strontium platinum oxide (Sr$_4$PtO$_6$) (space group R-3c)
functional: r²SCAN
largest ω$_{LO}$ among the polar modes: 579 cm-1

Pb$_2$(C$_2$O$_4$)Cl$_2$ (space group C2/m)
functional: r²SCAN
largest ω$_{LO}$ among the polar modes: 1731 cm-1

BiO(NO$_3$) (space group Aem2)
functional: r2SCAN and r2SCAN+rVV10
largest ω$_{LO}$ among the polar modes: 1641 cm-1

bismuth molybdenum fluoride (BiMoF$_6$) (space group R-3)
functional: r2SCAN+U and HSE06
largest ω$_{LO}$ among the polar modes: 567 cm-1

sodium palladium sulfide (Na$_2$PdS$_2$) (space group Cmc2$_1$)
functional: r²SCAN
largest ω$_{LO}$ among the polar modes: 348 cm-1

Co$_2$V$_2$O$_5$(SeO$_3$)$_2$ (space group P2$_1$/m)
functional: r2SCAN+U and HSE06
largest ω$_{LO}$ among the polar modes: 986 cm-1

ordered Sn$_{0.5}$Ge$_{0.5}$S (space group Pmn2$_1$)
functional: r2SCAN and r2SCAN+rVV10
largest ω$_{LO}$ among the polar modes: 331 cm-1

AgZnPS4 (space group Pna21)
functional: r²SCAN
largest ω$_{LO}$ among the polar modes: 572 cm-1

Al$_5$As$_3$S$_3$ (space group Pmm2)
functional: r²SCAN
largest ω$_{LO}$ among the polar modes: 551 cm-1

potassium manganese phosphide (KMnP) (space group P4/nmm)
functional: r2SCAN+rVV10 and HSE06
largest ω$_{LO}$ among the polar modes: 323 cm-1

MgZrIrAl (space group F-43m)
functional: r²SCAN
largest ω$_{LO}$ among the polar modes: 339 cm-1

FeF3 (space group Fd-3m)
functional: r2SCAN+U and HSE06
largest ω$_{LO}$ among the polar modes: 630 cm-1

Ba$_2$CoSbO$_6$ (space group I4/mmm)
functional: r2SCAN+U and HSE06
largest ω$_{LO}$ among the polar modes: 723 cm-1

CdCrO4 (space group Cmcm)
functional: r²SCAN
largest ω$_{LO}$ among the polar modes: 1017 cm-1

Pr$_2$O$_2$S (space group P-3m1)
functional: r²SCAN
largest ω$_{LO}$ among the polar modes: 527 cm-1

ordered In$_{0.5}$Ga$_{0.5}$F$_3$ (space group P-31c)
functional: r²SCAN
largest ω$_{LO}$ among the polar modes: 628 cm-1